Simulation summary

- Ag$_{3}$NaTe$_{4}$O$_{14}$ in C2/m: DFT (PBEsol) cell volume 565.1 Å³, number of formula units Z 2
- RhOsLaB$_{2}$ in F222: r2SCAN meta-GGA conventional cell volume (Z = 8) 612.4 Å³
- PbAs$_{4}$Se$_{7}$ in P$\bar{3}$m1: r²SCAN+rVV10 cell volume (Z = 1) 286.5 Å³, volume per atom 23.87 Å³
- Sn$_{3}$GaIn$_{2}$Zn$_{2}$Sr$_{2}$ in C2: DFT (PBEsol) volume of the unit cell (20 atoms) 506.0 Å³